- HfPt2Se5Te (Cm, #8): rVV10 G_VRH 17.74 GPa, E_Hill 46.01 GPa, νH 0.297